Computed values

KAsF6 (P-31c, no. 163) / HSE06 / unit cell volume 294.7 Å³ / number of formula units Z 2
Pb2CoZnO2Se2 (P3m1, no. 156) / HSE06 (remark: not the ground state) / unit cell volume 167.0 Å³ / number of atoms in the cell 8
Hf2PbSiO8 (Cmm2) / PBEsol / conventional cell volume 276.8 Å³ / number of formula units Z 2 / volume per atom 11.53 Å³
EuNiGe2 (Cmcm, no. 63) / r²SCAN / unit cell volume (Z = 4) 299.5 Å³ / volume per atom 18.72 Å³
Mg2Pd2Ga3 (C2/m, no. 12) / r²SCAN+SOC / unit cell volume (Z = 2) 237.3 Å³
alpha-Ta5Si3 / PBE / unit cell volume (Z = 4) 513.0 Å³
orthorhombic ZnSiN2 (Pna21) / rev-vdW-DF2 / volume of the unit cell 166.7 Å³ / number of formula units Z 4 / volume per atom 10.42 Å³
Ni3RhAl4 (P4/mmm, no. 123) / r²SCAN / cell volume (8 atoms) 97.04 Å³